DFT results

| Crystal | Functional | Remark | Effective work function [eV] |
|---|---|---|---|
| a-Al2O3 with a Pt3Ba metal gate | DFT-r2SCAN | a learned potential made the glass; this method failed a lab check: effective work function on HfO₂ | 3.68 |
| a-Al2O3 with a SbSr metal gate | DFT-r2SCAN | a learned potential made the glass; this method failed a lab check: effective work function on HfO₂ | 3.526 |